{"formula": "GaN5Sr6(10-11) surface", "sg": "P63/mcm, #193", "case": "a half-occupied layer of GaN termination above Sr", "xc": "r2SCAN", "surface energy σ [J/m^2]": 0.94}
{"formula": "A15 Mo3Pt", "sg": "Pm-3n", "case": "(210) surface", "xc": "r2SCAN+rVV10", "surface energy σ [J/m^2]": 3.26}
{"formula": "ZnMnSe2", "sg": "R3m", "case": "(11-20) surface, another cut", "xc": "r2SCAN", "surface energy σ [J/m^2]": 0.48}
{"formula": "Ta11W5", "sg": "Pm", "case": "(011) surface", "xc": "r2SCAN+rVV10", "surface energy σ [J/m^2]": 3.17}
{"formula": "LaMg2Bi2", "sg": "P-3m1", "case": "(01-12) surface", "xc": "r2SCAN+rVV10", "surface energy σ [J/m^2]": 0.55}
{"formula": "Ca2ThF6", "sg": "P63/mmc", "case": "(11-20) surface", "xc": "r2SCAN+rVV10", "surface energy σ [J/m^2]": 0.73}
{"formula": "BaO3Pd2(110) surface", "sg": "I41/amd, #141", "case": "a half-occupied layer of Pd termination above BaO3", "xc": "r2SCAN", "surface energy σ [J/m^2]": 1.25}
{"formula": "As3GaIn3N(010) surface", "sg": "Cm, #8", "case": "6.0 Å thick", "xc": "HSE06", "remark": "doubtful: it includes the strain energy of another functional's geometry", "surface energy σ [J/m^2]": 0.52}
{"formula": "NdNi4Ga6", "sg": "P-6m2", "case": "(21-30) surface, no spin", "xc": "r2SCAN", "surface energy σ [J/m^2]": 1.42}
{"formula": "pyrite-type MgTe2", "sg": "Pa-3", "case": "(302) surface", "xc": "r2SCAN+rVV10", "surface energy σ [J/m^2]": 0.55}
{"formula": "BaGeN2(010) surface", "sg": "Cmce, #64", "xc": "r2SCAN", "surface energy σ [J/m^2]": 0.58}
{"formula": "B2MgO6Ti(01-12) surface", "sg": "R-3, #148", "xc": "r2SCAN", "surface energy σ [J/m^2]": 0.81}
{"formula": "Pb7S2Se2Te3(100) surface", "sg": "P-1, #2", "case": "8.9 Å thick", "xc": "MACE-MPA-0 (machine-learned potential)", "surface energy σ [J/m^2]": 0.25}
{"formula": "CdGa2O6Sn(001) surface", "sg": "C2/c, #15", "case": "11.1 Å thick", "xc": "MACE-MPA-0 (machine-learned potential)", "surface energy σ [J/m^2]": 0.92}
{"formula": "Sc3Fe7B2", "sg": "R-3m", "case": "(02-21) surface", "xc": "r2SCAN", "surface energy σ [J/m^2]": 2.34}
{"formula": "Ag2GeSTe2(110) surface", "sg": "Cmc21, #36", "case": "GeTeS termination above Ag", "xc": "r2SCAN+rVV10", "surface energy σ [J/m^2]": 0.34}
{"formula": "B9Cd2N9(001) surface", "sg": "P2/m, #10", "xc": "r2SCAN", "surface energy σ [J/m^2]": 0.06}
{"formula": "cubic K2LiAlF6", "sg": "Fm-3m", "case": "(111) surface", "xc": "r2SCAN", "remark": "may be polar", "surface energy σ [J/m^2]": 1.06}
{"formula": "PS4Sc5(001) surface", "sg": "Immm, #71", "case": "9.1 Å thick", "xc": "r2SCAN", "surface energy σ [J/m^2]": 1.21}
{"formula": "Se2Ti9(100) surface", "sg": "Pbam, #55", "case": "a half-occupied layer of Ti termination above a half-occupied layer of Ti, a half-occupied layer of Ti, a half-occupied layer of Ti and Se", "xc": "r2SCAN", "surface energy σ [J/m^2]": 1.71}
{"formula": "Ca3MgSe4(110) surface", "sg": "Pm-3m, #221", "xc": "r2SCAN+rVV10", "surface energy σ [J/m^2]": 0.74}
{"formula": "GeS2(100) surface", "sg": "Fdd2, #43", "case": "11.9 Å thick", "xc": "PBEsol", "remark": "doubtful: the cells may differ in a second way, such as a distortion that only some of them made, so their differences needn't come from the stated change", "surface energy σ [J/m^2]": 0.36}
{"formula": "BaPt2AsSb", "sg": "P21/m", "case": "(010) surface, 4.6 Å film", "xc": "HSE06", "remark": "doubtful: it includes the strain energy of another functional's geometry", "surface energy σ [J/m^2]": 0.57}
{"formula": "Pd4GaSi", "sg": "Pmc21", "case": "(121) surface", "xc": "r2SCAN", "surface energy σ [J/m^2]": 1.52}